| Formula | Symmetry | Theory | Remark | Result |
|---|---|---|---|---|
| MoCaO3 | #2 | r2SCAN+U | - | total spin moment 0.00 μB/formula unit |
| Co5Pd3 | C2/m | PBEsol | another spin order may be lower | net magnetic moment 9.75 μB per formula unit |
| Na2LiSn3 | I41/amd | r2SCAN | - | magnetic moment per formula unit 0.00 μB |
| GaLi3Ge2 | #63 | rev-vdW-DF2 | - | M_tot 0.00 μB per formula unit |
| PrBa2SbO6 | #225 | revTPSS | another spin order may be lower | total spin moment per formula unit 2.0 μB |
| PbPt4P | #129 | r2SCAN | - | magnetic moment 0.00 μB per formula unit |
| Au5PtMnFe | #25 | PBEsol | another spin order may be lower | total spin moment per formula unit 7.06 μB |
| Ru3NdSi2 | #191 | r2SCAN | 4f moments left out; the magnetic order is undecided | net magnetic moment 0.00 μB/formula unit |
| SrCaPd | Pnma | r2SCAN | - | net moment per formula unit 0.00 μB |
| GaAuTi2 | #123 | r2SCAN | the magnetic order is undecided | total spin moment per formula unit 1.91 μB |
| CuGaO5As | #62 | r2SCAN+U | - | total magnetization per formula unit 0.00 μB |
| MoK4O5 | #2 | r2SCAN | - | total magnetic moment 0.00 μB/formula unit |
| Pd3AgS4 | #84 | r2SCAN+rVV10 | - | M_tot 0.00 μB per formula unit |
| CaMgTe2 | P-3m1 | r2SCAN+rVV10 | - | net moment 0.00 μB/formula unit |
| Ag2TeSeS2 | #9 | HSEsol | - | magnetic moment per formula unit 0.00 μB |
| CdLa2As2P2 | #4 | r2SCAN | - | total spin moment 0.00 μB per formula unit |
| RuAg2Br6 | #148 | LDA (VWN) | - | total spin moment 1.92 μB per formula unit |
| Ga2AgTe3I | #1 | r2SCAN | - | M_tot 0.00 μB per formula unit |
| IrCo6Pt | P-6m2 | LDA | - | total magnetic moment 9.34 μB/formula unit |
| Sn2SiTe6 | #15 | r2SCAN+rVV10 | - | total spin moment 0.00 μB per formula unit |
| LiSiBS4 | #82 | r2SCAN | - | net magnetic moment 0.00 μB per formula unit |
| Fe7MnSr7BaO24 | #160 | r2SCAN+U | - | net moment 31.05 μB/formula unit |
| GaNiRuMn | #216 | PBEsol | - | total spin moment 3.98 μB per formula unit |
| NaRb2NO4 | #11 | r2SCAN | - | magnetic moment 0.00 μB/formula unit |
| VCdCuO4 | #63 | r2SCAN | - | total magnetic moment 0.00 μB per formula unit |
| VAu5Ga2 | Pmc21 | r2SCAN | - | magnetic moment per formula unit 2.8 μB |
| MgInPS | Pmn21 | HSE06 | - | total spin moment 0.00 μB per formula unit |
| Ta2MnMgSe6 | #1 | r2SCAN+rVV10 | the magnetic order is undecided | magnetic moment per formula unit 2.07 μB |
| FeMnCaF6 | #102 | r2SCAN+U | - | total magnetic moment 1.00 μB/formula unit |
| InNa3Sb2 | #72 | r2SCAN+rVV10 | - | M_tot 0.00 μB per formula unit |
| YbLaO2 | #166 | PBE | - | magnetic moment per formula unit 0.00 μB |
| Hg5Ge2Se8 | #81 | r2SCAN | - | M_tot 0.00 μB per formula unit |